Simulation summary

r2SCAN run on Hg-1223 (Hg-1223), at 600 K finished: lattice thermal conductivity along the a axis within a single 100 nm grain = 2.3 W/m·K, lattice contribution to the thermal conductivity along b within one grain of size 100 nm = 2.3 W/m·K, lattice contribution to the thermal conductivity along c within one grain of size 100 nm = 0.85 W/m·K
r²SCAN+rVV10 run on melt-quenched amorphous Si39.1Zr2.1O11.8N47.1 (remark: a learned potential made the glass) finished: density (d) = 3.079 g/cm3, E-modulus = 206.357 GPa, average cation coordination number = 4.063, average bond length = 1.749 Å, energy of formation = -1.396 eV atom⁻¹